Simulation summary

formula  symmetry  theory  bare plasma frequency ωpl [eV]  Fermi velocity vF (rms) [×10⁵ m/s]  ρλ [×10⁻¹⁶ Ω m²]  smallest principal plasma frequency [eV]  Drude plasma energy (maximum over directions) [eV]  figure of merit ρλ along the optimal transport axis [×10⁻¹⁶ Ω m²]
monoclinic Sr3ScZr2As6  C2/m  r2SCAN+rVV10  2.60  5.17  40.1  2.00  2.85  33.2